Calculated properties

crystal; symmetry; theory; result
trigonal Ti₃S₂Se₄; P3m1; r²SCAN+D3(BJ); lowest optical phonon at the zone centre (negative if imaginary) 26.43 cm⁻¹
La4InGa3; R-3m; r2SCAN meta-GGA; "absorption of a small sphere in water (400 to 700 nm) 16 μm²/μm³; absorption of a small sphere in water (700 to 1350 nm) 3.4 μm²/μm³"